At the PBEsol level, Li2SO4 (#70) shows a net moment of 0.00 μB/atom.

At the r2SCAN+rVV10 level, Cs3GeI3Br2 (Pmm2) shows a net moment of 0.00 μB/atom.

According to r2SCAN, Y2FePt3 (R-3m) has a net moment of 0.47 μB/atom.

At the PBEsol level, Sn2Pd3Se2 (#166) shows a net moment of 0.00 μB/atom.

According to r2SCAN, Li2ThO3 (Cmmm) has a net moment of 0.00 μB/atom.

According to r2SCAN, K8Ni2Mo3O16 (C2) (remark: the magnetic order is undecided) has a net moment of 0.07 μB/atom.

At the r2SCAN+rVV10 level, GaLiBr4 (#82) shows a net moment of 0.00 μB/atom.

According to optB86b-vdW, RhSbTe (#198) has a net moment of 0.00 μB/atom.